[r2SCAN] YRe4B4 (P42/nmc): total spin moment = 0.00 μB/formula unit
[vdW-DF-cx] trigonal CoNi2Cu2 (P-3m1): M_tot per f.u. = 2.75 μB
[PBEsol+SOC] orthorhombic Mn4CN (Fdd2) (remark: another spin order may be lower): total spin moment per formula unit = 8.47 μB
[revPBE] CoPd2Pt (Cm) (remark: another spin order may be lower): magnetic moment = 2.95 μB per formula unit
[rSCAN] hexagonal LiCo6B4 (P-6m2) (remark: another spin order may be lower): net magnetic moment = 3.92 μB per formula unit
[HSE06] tetragonal CaSnO3 (I4/mcm): total magnetic moment = 0.00 μB/formula unit
[SCAN+rVV10] CsRb2CoO4 (I-4m2) (remark: another spin order may be lower): magnetic moment = 4.0 μB/formula unit
[r2SCAN] cubic CoMn (Pm-3m): magnetic moment = 4.03 μB per formula unit
[r2SCAN+U] cubic PbUF6 (Fm-3m): total spin moment = 2.0 μB/formula unit
[r2SCAN+rVV10] orthorhombic Al2O2BrCl (Amm2): net moment per formula unit = 0.00 μB
[r2SCAN] rhombohedral AcAgO2 (R-3m): total magnetic moment = 0.00 μB/formula unit
[revTPSS] D023 HfAl3 (I4/mmm): net magnetic moment = 0.00 μB per formula unit
[PBEsol+SOC] tetragonal USeAs (P4/nmm): M_tot per f.u. = 1.73 μB
[r2SCAN+U+rVV10] monoclinic Mn(HCO3)2 (C2/c): net moment per formula unit = 0.00 μB
[rVV10] monoclinic CuAg3Br4Cl4 (C2/m) (remark: doubtful; another spin order may be lower): magnetic moment per formula unit = 0.83 μB
[r2SCAN+rVV10] Cs3SbTe4 (Pnma): total magnetization = 0.00 μB per formula unit
[r2SCAN] LuNi2B2C (I4/mmm): total magnetic moment = 0.00 μB per formula unit
[r2SCAN] monoclinic BaCuOsO6 (C2): total spin moment = 0.00 μB per formula unit
[r2SCANh] olivine-type Mg2GeS4: total spin moment = 0.00 μB per formula unit
[PBEsol] CrSnS4 (Cmmm) (remark: another spin order may be lower): total spin moment = 2.13 μB per formula unit
[r2SCAN] CaMnS2 (P4/nmm): magnetic moment per formula unit = 0.00 μB
[r2SCAN+U+rVV10] tetragonal CsSrCrF5 (I4/mmm): total spin moment = 0.00 μB per formula unit
[r2SCAN+U] monoclinic Sr3Ni2O6 (C2/c): net magnetic moment = 0.00 μB/formula unit
[optPBE-vdW] tetragonal Cu3Co4Si (I4/mmm) (remark: another spin order may be lower): magnetic moment = 3.33 μB/formula unit